DFT results

With PBEsol, we obtain for zirconium titanium oxide (ZrTi2O) (Cmmm) a unit-cell volume of 115.3 Å³ and a number of formula units Z of 2.